cadmium zinc oxide Cd2Zn3O5 [#160] by PET-OMAD-S (machine-learned potential) => atomic volume 13 A^3/atom
MoTlHCl6 [#1] by hybrid DFT (HSE06) => maximum absolute site-projected moment within Mo spheres 1.35 Bohr magnetons
sodium radium phosphide Na4RaP2 [#166] by DD-r²SCANH => theoretical bandgap 1.8 eV
scandium tantalum oxide ScTaO4 [#14], T = 300 K by DFT (r2SCAN) => κ_lat (a axis) 7.2 W/m-K, κ_lat (b axis) 8.4 W/m-K, lattice thermal conductivity κl in the c direction 11 W/m-K
hafnium tin sulfide HfSnS4 [#12], substitutional Sb on the Sn site, on 1 of 6 sublattice sites by rVV10 => ΔE_sub 0.5 eV
silver copper plutonium chloride Ag2CuPuCl8 [#2] by r²SCAN+U+rVV10 => absolute value of the spin moment μS at the Cu site (SOC included) 0.50 Bohr magnetons, absolute value of the spin moment μS at the Pu site (SOC included) 3.75 Bohr magnetons
magnesium indium aluminum oxide MgInAlO4 [#160] by DFT (PBEsol) => lowest optical-branch frequency at the BZ center (negative for an imaginary mode) 117.7 1/cm, average ε∞ 3.642, directionally averaged long-wavelength refractive index 1.908, optical anisotropy Δn (ne − no) -0.090
strontium rhodium oxide Sr3Rh2O7 [#139] by DFT (r2SCAN) => shear modulus G 69 GPa, modulus of elasticity 180 GPa
strontium lutetium rhodium oxide Sr2LuRhO6 [#14] by DFT (r2SCAN) => ρ × λ (worst axis) 40.7 ×10⁻¹⁶ Ω m², spin polarisation of the current -100 %
P4/nmm LaOBr(001) on Ia-3 Dy2O3(110) by r²SCAN+rVV10 with HSE06 band edges (remark: 4f levels left out) => valence band lineup (LaOBr measured from Dy2O3) -1.84 eV, conduction band lineup (LaOBr measured from Dy2O3) -2.31 eV
CrP5O15 [#7] by r²SCAN+U+rVV10 shifted to the HSE06 gap => theoretical absorption onset relative to the band gap 0.06 eV, photon energy at which the direct absorption coefficient reaches 10 μm⁻¹ 1.70 eV, α at 589 nm (direct transitions only) 2.5 per μm, photovoltaic efficiency limit of a 0.5 μm film from direct optical transitions 22.0 %
barium nickel fluoride BaNi4F12 [#204] by DFT (r2SCAN) => shear modulus G 47 GPa, modulus of elasticity 107 GPa
MoRu2 intermetallic [#194] by DFT (r2SCAN) => E_form 0.2 eV/atom
barium copper phosphide BaCuP [#187] by DFT (r2SCAN) => atomic volume 23 A^3/atom
Ti2WCo intermetallic [#123] by DFT (r2SCAN) => absolute value of the spin moment μS at the Ti site (SOC included) 0.21 Bohr magnetons, absolute value of the spin moment μS at the Co site (SOC included) 1.25 Bohr magnetons
bismuth indium telluride BiInTe2 [#160], substitutional Pb on the Bi site, optimal growth conditions for forming the defect by r²SCAN+rVV10 with HSE06 band edges (remark: The perfect crystal gains by a distortion that a defect or a carrier set off in another calculation, so it is probably unstable at 0 K, and these numbers are for the undistorted form) => formation energy E_f of the defect with charge 0 for a Fermi level at the top of the valence band -0.08 eV, formation energy E_f of the defect with charge -1 for a Fermi level at the top of the valence band -0.08 eV